DFT results

cubic Hf₆Rh₇Al₁₆ [Fm-3m]; DFT-r2SCAN; colour CIELAB (L*) 75; colour CIELAB (a*) -5; colour CIELAB (b*) -5; colour CIELAB (C*) 7
α-SrAl₂O₄; DFT-r2SCAN; density 3.56 g/cm³; energy above competing phases -7 meV/atom; cohesive energy 6.23 eV/atom
trigonal Ta₄Ga₂CN [P-3m1]; DFT-r2SCAN; absorption of a small sphere in water (400 to 700 nm) 10 μm²/μm³; absorption of a small sphere in water (700 to 1350 nm) 4.7 μm²/μm³
orthorhombic CsNaZrS₃ [Cmcm]; r2SCAN+rVV10; energy above hull 37 meV/atom; cohesive energy 4.57 eV/atom; density 3.34 g/cm³
beta-BeO, interstitial Be (Beᵢ); r2SCAN with HSE06 band edges (remark: further charges may be stable); transition level above valence band (-2/-3) 8.12 eV; transition level below conduction band (-2/-3) 1.02 eV; transition level above valence band (-3/-4) 8.33 eV; transition level below conduction band (-3/-4) 0.81 eV
tetragonal Ta₄RhAl [I422]; DFT-PBEsol; density of states within about 0.2 eV of the Fermi level 0.922 states/eV per atom; shear modulus (Hill average) 47.73 GPa; Young's modulus (Hill average) 133.2 GPa; elastic constant C11 270.0 GPa; elastic constant C12 193.3 GPa; elastic constant C13 171.2 GPa
orthorhombic CuNb₂O₆; Boltzmann equation in r2SCAN+U; share of the lattice thermal conductivity that is tunnelling between modes at 300 K by the Boltzmann equation in r2SCAN+U 14.35 %; mean width of the phonons, as a share of their frequency, at 300 K by the Boltzmann equation in r2SCAN+U 1.99 %
monoclinic Sr₂AlGeP [P2₁/m]; DFT-r2SCAN; volume 28.8 Å³/atom
AlNbO₄(001)/OsAs₂(010) stack; r2SCAN+rVV10; work of separation 0.367 J/m²; shortest distance across 3.05 Å; interface dipole 0.0464 eV
monoclinic NaBa₂YTe₄ [P2/m]; r2SCAN shifted to the HSE06 gap+SOC; computed onset above band gap 0.94 eV; onset of direct absorption at 10 per μm 2.51 eV; direct absorption at 589 nm 0.56 per μm; efficiency of an ideal solar cell 0.5 μm thick by direct absorption 11.3 %
orthorhombic Ca₂Au₃Ga [Pmm2]; OFR2; formation energy -0.70 eV/atom
rhombohedral ordered Mg₀.₈Zn₀.₂S [R3m]; SevenNet-l3i5 (machine-learned potential); lowest optical phonon at the zone centre (negative if imaginary) 46.70 cm⁻¹